Simulation summary

With r2SCAN+rVV10 and r2SCAN, we obtain for wurtzite AlSb in P6₃mc, hexagonal a longitudinal e_max of 0.10 C/m2, a largest longitudinal piezoelectric charge coefficient of 1.0 pC/N, a max. shear d coefficient of 1.0 pC/N, an unsigned hydrostatic piezo coefficient dh of 0.3 pC/N, a maximum g33 over all directions of 9.4 mV m/N and a square of the maximum thickness-mode electromechanical coupling factor of 0.1 %.